DFT results

At the r²SCAN level, K4NaNb3O10 [Cm] shows an atomic volume of 16.9 Å³ per atom.
According to PET-OMAD-S (machine-learned potential), Sr2SeO [P4/mmm] has an atomic volume of 24.2 Å³ per atom.
At the r2SCAN+U level, AgFe5O8 [F-43m] shows an atomic volume of 11.3 Å³ per atom.
According to r²SCAN, Mo2GaC MAX phase [P63/mmc] has an atomic volume of 13.2 Å³ per atom.